Crystal; Symmetry; Case; Functional; Result
rhombohedral TlAg₂InCl₆ (thallium silver indium chloride); No. 146; -; r²SCAN+rVV10; "principal EFG component Vzz at the Tl site 3.93 ×10²¹ V/m²; ηQ(Tl) 0.00; principal EFG component Vzz at the In site -0.35 ×10²¹ V/m²; ηQ(In) 0.00; magnitude of the In quadrupole coupling constant 6.51 MHz; highest In NQR frequency 1.09 MHz"
tetragonal CsAs₄F₁₃; No. 82; -; r2SCAN; "electron occupation of the 5p subshell per cesium atom 6.0; mean energy of the filled cesium 5p states measured from the valence band edge -4.87 eV; electron occupation of the 4s subshell per arsenic atom 1.6; mean energy of the filled arsenic 4s states measured from the valence band edge -5.98 eV; electron occupation of the 4p subshell per arsenic atom 1.3; mean energy of the filled arsenic 4p states measured from the valence band edge -3.71 eV"
cubic K₂ThTeO₆; No. 225; -; r2SCAN; highest O NQR frequency 1.96 MHz
Hf3Ge2; P4/mbm; at 300 K; r2SCAN; "percentage ratio of third-order to harmonic forces under classical thermal sampling 12; percentage share of four-phonon interactions in the scattering of heat-conducting phonons 3; percentage of κ_lat carried by phonon coherences 1"
Sr3Fe2RhO9; P4/mmm; -; r²SCAN+U; "reflectance at a wavelength of 450 nm 23 %; reflectance at a wavelength of 550 nm 26 %; reflectance at a wavelength of 633 nm 36 %; reflectance at a wavelength of 650 nm 35 %"
rhombohedral Mg₂Pb₃S₅ (magnesium lead sulfide); No. 166; uniaxial strain ε = -2% along [11̄00]; r2SCAN; lowest optical phonon frequency at Γ (imaginary shown as negative) 36.52 cm⁻¹
monoclinic Cu₂CdGeSeTe₃; No. 8; +0.75% biaxial strain parallel to (001); r2SCAN; "maximum first-shell Te–neighbour separation r_max 2.860 Å; perpendicular strain ε⊥ along the (001) normal -0.944 %"
rhombohedral Ca₄Ag₂AuIn intermetallic; No. 166; -; r2SCAN; heat of formation -0.5 eV/atom
monoclinic Mg₈Au₂In intermetallic; No. 12; -; r2SCAN; "Au-5d N(EF) per eV per Au atom 0.030; In-5s N(EF) per eV per In atom 0.072; In-5p N(EF) per eV per In atom 0.65"
monoclinic CaCrO(PO₄); No. 15; temperature: 600 K; r²SCAN+U; "lattice thermal conductivity κL in the a direction 2.1 W/m·K; lattice thermal conductivity κl in the b direction 2.3 W/m·K; c-axis lattice thermal conductivity 2.2 W/m·K"
TaNi2Au; I-4m2; -; r2SCAN; total spin magnetization with SOC 0.21 μB per formula unit
CsCuRu2O8; R-3; -; r²SCAN+U; "nearest-neighbour Ru–O distance 1.73 Å; nearest-neighbour Cu–O distance 2.05 Å; nearest-neighbour Cs–O distance 3.12 Å"